Simulation summary

Compound & Symmetry & Case & Theory & Remark & Midgap formation energy [eV] \\
\hline
C16H13ClO2S & P-1 & H vacancy, site 2i at 0.31 0.93 0.08, in equilibrium with the phases into which the crystal would decompose & r2SCAN+rVV10 with HSE06 band edges & further charges may be stable & 1.27 \\
Y3Au3Sb4 & I-43d & Sb vacancy, in the growth that favours it most & r2SCAN with HSE06 band edges & further charges may be stable & 2.03 \\
ordered Cs$_{0.4}$Rb$_{0.6}$Br & C2/m, #12 & O-for-Br substitution, site 4i at 0.21 0 0.3, in the growth that favours it most & r2SCAN+rVV10 with HSE06 band edges & - & 0.79 \\
LaAgOS & P4/nmm & La vacancy, in the growth that favours it most & r2SCAN with HSE06 band edges & The perfect crystal gains by a distortion that a defect or a carrier set off in another calculation, so it is probably unstable at 0 K, and these numbers are for the undistorted form & 2.97 \\
ordered In$_{0.75}$Al$_{0.25}$P & P$\bar{4}$3m, #215 & Al vacancy, in the growth that favours it most & r2SCAN with HSE06 band edges & further charges may be stable & 2.75 \\
C$_2$H$_9$BKN & P2$_1$/c, #14 & C vacancy, site 4e at 0.35 0.19 0.96, in equilibrium with the phases into which the crystal would decompose & r2SCAN+rVV10 with HSE06 band edges & - & 0.45 \\
BaLa2PtO5 & P4/mbm & N on O's site, site 8k at 0.36 0.86 0.25, in the growth that favours it most & r2SCAN with HSE06 band edges & - & 2.61 \\
Na5Pr4Si4O16F & I-4 & F on O's site, site 8g at 0.2 0.77 0.05, in the growth that favours it most & r2SCAN with HSE06 band edges & - & -0.04 \\
Ca$_2$Bi$_2$Se$_5$ & P$\bar{3}$m1, #164 & Pb-for-Bi substitution, in the growth that favours it most & r2SCAN+rVV10 with HSE06 band edges & further charges may be stable & 0.07 \\
barium magnesium tantalum oxide & P$\bar{3}$m1, #164 & Mg vacancy, in the growth that favours it most & r2SCAN with HSE06 band edges & - & 0.67 \\
Al$_5$C$_3$N & P6$_3$/mmc, #194 & P-for-C substitution, site 2a at 0 0 0, in the growth that favours it most & r2SCAN with HSE06 band edges & - & 0.82 \\
scandium sesquitelluride & Fddd, #70 & Sm-for-Sc substitution, site 16g at 0.12 0.12 0.37, in the growth that favours it most & r2SCAN+rVV10 with HSE06 band edges & - & 0.31 \\